DFT results

[r²SCAN] Si5 Y3 [Fdd2]: absorptive part of the interband relative permittivity at 3 eV = 15, absorptive part of the interband relative permittivity at 5 eV = 10